Simulation summary

## DyZrNS2 in C2/m, gap: G0W0, wavelength: 589, thickness: 500
r2SCAN with independent particles and G0W0's gap, at 589 nm results
remark: 4f levels left out
refractive index at 589 nm, if that lies below the direct gap: 2.72
birefringence at 589 nm, if that lies below the direct gap: 0.080